rhombohedral NiB$_4$ (R$\bar{3}$m) by DFT (PBEsol) => volume of the conventional unit cell (hexagonal axes, 15 atoms) 108.1 Å³, volume per atom 7.204 Å³
rhombohedral ZnI$_2$ (R$\bar{3}$m) by rev-vdW-DF2 => volume of the conventional unit cell (hexagonal axes) 289.2 Å³, number of atoms in the cell 9, volume per atom 32.13 Å³
tetragonal SnPt$_2$ (P4/mmm) by r2SCAN+rVV10 => volume of the conventional unit cell (12 atoms) 201.5 Å³
scheelite-type ReNaO$_4$ by r2SCAN meta-GGA => volume of the conventional unit cell (Z = 4) 330.7 Å³
rhombohedral Tl$_2$O (R$\bar{3}$m) by r2SCAN+D3(BJ) => volume of the conventional unit cell (hexagonal axes) 411.8 Å³, number of formula units Z 6
Hf2TiNbN4 (I-4m2) by MACE-MPA-0 (machine-learned potential) => volume of the conventional unit cell 176.8 Å³, number of formula units Z 2
triclinic C$_6$H$_{11}$NO$_5$ (P1) by PET-OMat-S+D3(BJ) (machine-learned potential) => volume of the conventional unit cell 185.8 Å³, number of formula units Z 1
monoclinic ZrKAsO$_5$ (C2/c) by SevenNet-l3i5 (machine-learned potential) => volume of the conventional unit cell (32 atoms) 488.1 Å³